Simulation summary

crystal	space group	functional	result
Ca₂LaRu intermetallic	Pnma	DFT-r2SCAN	formation energy relative to the convex hull 0.0 meV per atom; cohesive energy E_c 3.76 eV atom⁻¹; density of states at the Fermi level 0.60 per eV per atom; γ_band 5.64 mJ/(mol K²); ρ 4.25 g/cm3
CrV2Te2Se4	Pc	r²SCAN+rVV10	formation energy relative to the convex hull 174 meV per atom; cohesive energy E_c 3.87 eV atom⁻¹; density of states at the Fermi level 0.23 per eV per atom; γ_band 4.77 mJ/(mol K²); ρ 6.03 g/cm3; formation enthalpy with spin-orbit coupling -0.597 eV atom⁻¹
HfRh4	I4/m	DFT-r2SCAN	formation energy relative to the convex hull 97 meV per atom; cohesive energy E_c 6.15 eV atom⁻¹; density of states at the Fermi level 0.72 per eV per atom; γ_band 8.50 mJ/(mol K²); ρ 13.17 g/cm3; formation enthalpy with spin-orbit coupling -0.529 eV atom⁻¹
Sc₃Zr₃RuBi₂ intermetallic	P6̄2m	DFT-r2SCAN	formation energy relative to the convex hull 79 meV per atom; cohesive energy E_c 4.95 eV atom⁻¹; density of states at the Fermi level 1.11 per eV per atom; γ_band 23.58 mJ/(mol K²); ρ 7.40 g/cm3; formation enthalpy with spin-orbit coupling -0.483 eV atom⁻¹
TiNiIrGa intermetallic	I4̄m2	DFT-r2SCAN	formation energy relative to the convex hull 0.0 meV per atom; cohesive energy E_c 5.54 eV atom⁻¹; density of states at the Fermi level 0.19 per eV per atom; γ_band 1.84 mJ/(mol K²); ρ 11.38 g/cm3; formation enthalpy with spin-orbit coupling -0.709 eV atom⁻¹
EuPuN₂ (europium plutonium nitride)	R3̄m	DFT-r2SCAN	formation energy relative to the convex hull 0.0 meV per atom; cohesive energy E_c 5.21 eV atom⁻¹; density of states at the Fermi level 0.88 per eV per atom; γ_band 8.28 mJ/(mol K²); ρ 11.16 g/cm3; formation enthalpy with spin-orbit coupling -1.508 eV atom⁻¹
SrCoGa₄ intermetallic	Pmma	DFT-r2SCAN	formation energy relative to the convex hull 59 meV per atom; cohesive energy E_c 3.33 eV atom⁻¹; density of states at the Fermi level 0.33 per eV per atom; γ_band 4.62 mJ/(mol K²); ρ 6.39 g/cm3
TiPdAg2	P4mm	DFT-r2SCAN	formation energy relative to the convex hull 95 meV per atom; cohesive energy E_c 3.81 eV atom⁻¹; density of states at the Fermi level 0.59 per eV per atom; γ_band 5.56 mJ/(mol K²); ρ 9.30 g/cm3
PuSe₂Cl₄	P1̄	r²SCAN+rVV10	formation energy relative to the convex hull 135 meV per atom; cohesive energy E_c 3.45 eV atom⁻¹; density of states at the Fermi level 0.81 per eV per atom; γ_band 13.37 mJ/(mol K²); ρ 4.24 g/cm3; formation enthalpy with spin-orbit coupling -1.402 eV atom⁻¹
BaAu₃Al₄ intermetallic	P4/mmm	DFT-r2SCAN	formation energy relative to the convex hull 23 meV per atom; cohesive energy E_c 3.93 eV atom⁻¹; density of states at the Fermi level 0.39 per eV per atom; γ_band 7.44 mJ/(mol K²); ρ 8.23 g/cm3; formation enthalpy with spin-orbit coupling -0.628 eV atom⁻¹
CoRh2Te6	C2/m	r²SCAN+rVV10	formation energy relative to the convex hull 36 meV per atom; cohesive energy E_c 3.86 eV atom⁻¹; density of states at the Fermi level 0.52 per eV per atom; γ_band 10.98 mJ/(mol K²); ρ 8.07 g/cm3; formation enthalpy with spin-orbit coupling -0.347 eV atom⁻¹
NbCo₄Ru intermetallic	F4̄3m	DFT-r2SCAN	formation energy relative to the convex hull 13 meV per atom; cohesive energy E_c 5.36 eV atom⁻¹; density of states at the Fermi level 0.71 per eV per atom; γ_band 10.08 mJ/(mol K²); ρ 9.65 g/cm3
NiInZrSe₃ (nickel indium zirconium selenide)	Cmcm	DFT-r2SCAN	formation energy relative to the convex hull 90 meV per atom; cohesive energy E_c 4.31 eV atom⁻¹; density of states at the Fermi level 0.35 per eV per atom; γ_band 4.92 mJ/(mol K²); ρ 6.12 g/cm3
CeMgSn₂ intermetallic	I4̄2m	DFT-r2SCAN	formation energy relative to the convex hull 8 meV per atom; cohesive energy E_c 3.62 eV atom⁻¹; density of states at the Fermi level 0.23 per eV per atom; γ_band 2.20 mJ/(mol K²); ρ 6.25 g/cm3; formation enthalpy with spin-orbit coupling -0.555 eV atom⁻¹
CaYPd5Si2	P4/mmm	DFT-r2SCAN	formation energy relative to the convex hull 43 meV per atom; cohesive energy E_c 4.86 eV atom⁻¹; density of states at the Fermi level 0.48 per eV per atom; γ_band 10.26 mJ/(mol K²); ρ 7.75 g/cm3
EuIn₄ intermetallic	C2/m	DFT-r2SCAN	formation energy relative to the convex hull 0.0 meV per atom; cohesive energy E_c 2.76 eV atom⁻¹; density of states at the Fermi level 0.37 per eV per atom; γ_band 4.40 mJ/(mol K²); ρ 7.30 g/cm3
EuGd₄N₅ (europium gadolinium nitride)	I4/mmm	DFT-r2SCAN	formation energy relative to the convex hull 3 meV per atom; cohesive energy E_c 5.86 eV atom⁻¹; density of states at the Fermi level 0.38 per eV per atom; γ_band 9.0 mJ/(mol K²); ρ 9.13 g/cm3
Pd₅Pt₅Zn₂ intermetallic	C2/m	DFT-r2SCAN	formation energy relative to the convex hull 23 meV per atom; cohesive energy E_c 4.57 eV atom⁻¹; density of states at the Fermi level 0.92 per eV per atom; γ_band 25.9 mJ/(mol K²); ρ 15.33 g/cm3; formation enthalpy with spin-orbit coupling -0.240 eV atom⁻¹
Sr₂Cu₄InGe₃ (strontium copper indium germanide)	P4̄m2	DFT-r2SCAN	formation energy relative to the convex hull 50 meV per atom; cohesive energy E_c 3.67 eV atom⁻¹; density of states at the Fermi level 0.41 per eV per atom; γ_band 9.7 mJ/(mol K²); ρ 6.60 g/cm3
Rh₂Ir₂Pt intermetallic	P3̄m1	DFT-r2SCAN	formation energy relative to the convex hull 52 meV per atom; cohesive energy E_c 6.15 eV atom⁻¹; density of states at the Fermi level 1.50 per eV per atom; γ_band 17.60 mJ/(mol K²); ρ 18.3 g/cm3; formation enthalpy with spin-orbit coupling 0.008 eV atom⁻¹
Ca₃InSn₃ intermetallic	C2/m	DFT-r2SCAN	formation energy relative to the convex hull 37 meV per atom; cohesive energy E_c 3.27 eV atom⁻¹; density of states at the Fermi level 0.40 per eV per atom; γ_band 6.51 mJ/(mol K²); ρ 4.77 g/cm3; formation enthalpy with spin-orbit coupling -0.638 eV atom⁻¹
TiNb2Si2	P4/mbm	DFT-r2SCAN	formation energy relative to the convex hull 0.0 meV per atom; cohesive energy E_c 6.19 eV atom⁻¹; density of states at the Fermi level 0.24 per eV per atom; γ_band 2.85 mJ/(mol K²); ρ 6.20 g/cm3
LaNi₂Sn intermetallic	Pnma	DFT-r2SCAN	formation energy relative to the convex hull 37 meV per atom; cohesive energy E_c 4.60 eV atom⁻¹; density of states at the Fermi level 0.38 per eV per atom; γ_band 3.60 mJ/(mol K²); ρ 7.93 g/cm3; formation enthalpy with spin-orbit coupling -0.472 eV atom⁻¹
Y₂Zn₂InAl intermetallic	Cm	DFT-r2SCAN	formation energy relative to the convex hull 30 meV per atom; cohesive energy E_c 3.39 eV atom⁻¹; density of states at the Fermi level 0.47 per eV per atom; γ_band 6.66 mJ/(mol K²); ρ 5.77 g/cm3